Crystal	Space group	System	Method	Unrelaxed defect formation energy [eV]	Change in total magnetization [μ_B]
orthorhombic BiNbO$_{4}$	Pnna, no. 52	neutral vacant niobium site (Va$_{Nb}$), Nb-rich	DFT-r2SCAN	19.49	1
MgScZr2N4	Imma	neutral N vacancy, site 8i at 0.25 0.25 0.5, N-rich	DFT-r2SCAN	4.53	0.0
V2Se9	C2/c	neutral V vacancy, V-rich	r²SCAN+rVV10	5.14	1
alpha-Tl$_{2}$Te$_{2}$O$_{5}$	-	neutral vacant oxygen site (Va$_{O}$), site 4e at 0.23 0.13 0.74, O-rich	r²SCAN+rVV10	3.06	0.0
hexagonal TiCuSn	P6$_{3}$mc, no. 186	neutral vacant copper site (Va$_{Cu}$), Cu-rich	DFT-r2SCAN	0.43	0.1
tetragonal IrTaO$_{4}$	I4$_{1}$md, no. 109	neutral vacant oxygen site (Va$_{O}$), site 8b at 0 0.21 0.26, O-rich	DFT-r2SCAN	4.99	0.0
CoGa3	P42/mnm	neutral Co vacancy, Co-rich	DFT-r2SCAN	1.70	0.0
monoclinic InGa$_{3}$N$_{4}$	Cm, no. 8	neutral vacant indium site (Va$_{In}$), In-rich	DFT-r2SCAN	6.18	3
orthorhombic V$_{4}$SiC$_{2}$	Cmcm, no. 63	neutral vacant carbon site (Va$_{C}$), C-rich	DFT-r2SCAN	2.17	0.0
orthorhombic RhPO$_{4}$	Imma, no. 74	neutral vacant oxygen site (Va$_{O}$), site 16j at 0.22 0.14 0.56, O-rich	DFT-r2SCAN	4.41	0.0
skutterudite SrPt$_{4}$Ge$_{12}$	-	neutral vacant strontium site (Va$_{Sr}$), Sr-rich	DFT-r2SCAN	4.25	0.0